Computed values

When Ca5Ga2N4 (space group Cmce) is calculated with PBEsol, the volume of the unit cell (44 atoms) is 750.2 Å³. When ScN (space group P63/mmc) is calculated with PBE, the volume of the unit cell is 47.41 Å³ and the number of formula units Z is 2. We ran r2SCAN on SnSiGe2 (space group Imm2) and found that its volume of the unit cell is 397.8 Å³, its number of atoms in the cell is 16 and its volume per atom is 24.86 Å³. When Pd2AgAu5 (space group Pbam) is calculated with r2SCAN, the volume of the unit cell is 268.5 Å³, the number of atoms in the cell is 16 and the volume per atom is 16.78 Å³. When Al3InAu2 (space group P-4m2) is calculated with LDA, the volume of the unit cell is 114.4 Å³ and the number of formula units Z is 1. We ran PET-OMat-S (machine-learned potential) on AlNiPtAs (space group Pmn21) and found that its volume of the unit cell is 121.3 Å³ and its number of formula units Z is 2. When MnNa8As4 (space group Fd-3m) is calculated with PBE, the volume of the unit cell is 2598 Å³, the number of atoms in the cell is 104 and the volume per atom is 24.98 Å³. When InScO3 (space group R-3c) is calculated with r²SCAN+D3(BJ), the volume of the unit cell (hexagonal axes, 30 atoms) is 366.0 Å³. When YRb2Te2F (space group Cmmm) is calculated with PBE, the volume of the unit cell (Z = 2) is 411.0 Å³. When Ca3NBi (space group P63/mmc) is calculated with PET-MAD-S 1.6 (machine-learned potential), the volume of the unit cell (10 atoms) is 251.7 Å³. We ran r2SCAN on Ag2Y3 (space group Pbam) and found that its volume of the unit cell (Z = 2) is 263.4 Å³. When In2Ag3Ni (space group Pm) is calculated with r2SCAN, the volume of the unit cell is 105.1 Å³ and the number of formula units Z is 1. We ran PBEsol on NaRbI2O6 (space group Pm) and found that its volume of the unit cell is 175.2 Å³ and its number of formula units Z is 1. We ran r2SCAN on Sc3TiNi8 (space group R3m) and found that its volume of the unit cell (hexagonal axes, 36 atoms) is 471.2 Å³ and its volume per atom is 13.09 Å³. We ran r2SCAN on WVO5 (space group I4mm) and found that its volume of the unit cell is 230.0 Å³ and its number of formula units Z is 2. We ran r2SCAN on LaNi4O(AsO3)(AsO4)2 (space group P1) and found that its volume of the unit cell (20 atoms) is 244.4 Å³ and its volume per atom is 12.22 Å³.